RbKFe4S6 (Amm2, no. 38) by r²SCAN => net magnetic moment 0.00 μB per atom
Mg4SnGe (R-3m), at 300 K by r²SCAN => lattice thermal conductivity 5.7 W/(m K), isotopically pure lattice thermal conductivity 6.0 W/(m K), lattice thermal conductivity in 100 nm grains 4.0 W/(m K), lattice thermal diffusivity 3.5 mm²/s, isochoric heat capacity 1.64 MJ/(m³ K), heat capacity weighted anharmonic linewidth percent of frequency 1.3
BaSrCuGa (R3m) by HSE => lowest optical phonon at the zone centre (negative if imaginary) 59.00 cm⁻¹
LaMg8Ag4 (I4/mmm) by r²SCAN => reflectance (450 nm) 58 %, reflectance (550 nm) 71 %, reflectance (633 nm) 70 %, reflectance (650 nm) 70 %
BaTeSe3 (P21/c, no. 14) by r2SCAN+rVV10 => elastic constant (C46) -7.9 GPa
KNaGeO3(110) surface (Pna21, no. 33), terminated by Na over KO by r²SCAN => surface energy 0.63 J/m²
Ta3NbN4 (P-6m2, no. 187) by r²SCAN => density 13.30 g/cm³, energy above competing phases 20 meV/atom, cohesive energy 7.52 eV/atom, states at Fermi level 0.03 per eV per atom
Cu3AsO4 (P-43m, no. 215), conduction electrons by r2SCAN+SOC (remark: The undoped crystal's own electrons and holes change the coefficient by 10 μV/K or more up to 10²¹ per cm³ at 300 K, up to 10²¹ at 600 K and up to 10²¹ at 900 K, and the second set's often at heavier doping and lower temperature too. Those values, of which some even have their sign reversed, hang on the overlap, and on giving electrons and holes the same relaxation time. r2SCAN can close a real gap. HSE06 gives these bands a gap of 0.36 eV) => highest power factor over relaxation time (300 K) 0.45 ×10¹⁰ W/(m K² s), highest power factor over relaxation time (600 K) 2.5 ×10¹⁰ W/(m K² s), highest power factor over relaxation time (900 K) 6.4 ×10¹⁰ W/(m K² s)
FeAl6(001) (Cmcm) on GeSb2Te4(0001) (R-3m) by r2SCAN+rVV10 (remark: this method failed a lab check: work of separation) => work of separation 1.07 J/m²
Ba3ZnSb2O9 (P63/mmc), electrons by r2SCAN+SOC => highest power factor over relaxation time (300 K) 2.3 ×10¹⁰ W/(m K² s), highest power factor over relaxation time (600 K) 6.7 ×10¹⁰ W/(m K² s), highest power factor over relaxation time (900 K) 12 ×10¹⁰ W/(m K² s)
AuGaOS (P21/c) by WC => hole mass (harmonic mean over directions) 2.231 m_e
Mg3ZnTe4 (R-3m, no. 166) by HISS+SOC => volume 25.5 Å³ per atom
cubic CdO2 by r²SCAN => elastic constant (C11) 188 GPa, elastic constant (C12) 95.6 GPa, elastic constant (C44) 35.3 GPa
MoFe2B4 (Immm), (011) surface, ending in Fe over B by r²SCAN => work function 4.53 eV
CsKAgBr4 (Cmcm, no. 63) by HSE => calculated band gap 0.00 eV
MgAl2S4 (Pnma, no. 62), conduction electrons by HSE06+SOC => Seebeck coefficient at 600 K (doping 1e+18 per cm³) -597 μV/K, Seebeck coefficient at 600 K (doping 1e+19 per cm³) -400 μV/K, Seebeck coefficient at 600 K (doping 1e+20 per cm³) -207 μV/K, Seebeck coefficient at 600 K (doping 1e+21 per cm³) -62 μV/K
La3AgO6 (P2/m), electrons by r2SCAN+SOC => Seebeck coefficient at 600 K (doping 1e+18 per cm³) -685 μV/K, Seebeck coefficient at 600 K (doping 1e+19 per cm³) -487 μV/K, Seebeck coefficient at 600 K (doping 1e+20 per cm³) -289 μV/K, Seebeck coefficient at 600 K (doping 1e+21 per cm³) -100 μV/K
Sc6Ni5Ag (Cmmm, no. 65) by r²SCAN => reflectance (450 nm) 38 %, reflectance (550 nm) 34 %, reflectance (633 nm) 38 %, reflectance (650 nm) 40 %
KLiYF5 (P21/c, no. 14), self-localized hole by r²SCAN => trapping energy 2.01 eV, level above valence band 4.71 eV, distortion energy 2.70 eV
NaCl (P63/mmc) by r²SCAN => calculated band gap 5.46 eV [lab value: NaCl (NaCl type, Fm-3m): band gap = 8.5 eV]
Hf5Fe4Rh (P4/mmm, no. 123) by r²SCAN => states at the Fermi level 0.38 per eV per atom
Zn3BeS4 (I-42m), Be vacancy by r2SCAN with HSE06 band edges (remark: further charges may be stable) => unpaired electrons (charge +2) 0.00, unpaired electrons (charge 0) 0.00, unpaired electrons (charge -1) 1, unpaired electrons (charge -2) 0.00
Nd2O2S (P-3m1, no. 164), conduction electrons by HSE => Seebeck coefficient at 600 K (doping 1e+18 per cm³) -585 μV/K, Seebeck coefficient at 600 K (doping 1e+19 per cm³) -388 μV/K, Seebeck coefficient at 600 K (doping 1e+20 per cm³) -199 μV/K, Seebeck coefficient at 600 K (doping 1e+21 per cm³) -68 μV/K
Mn5Ti(PO4)6 (P1, no. 1) by r2SCAN+U => electrons per atom (filled shells, O 2p) 5.1, band centre from the valence band top (filled shells, O 2p) -3.80 eV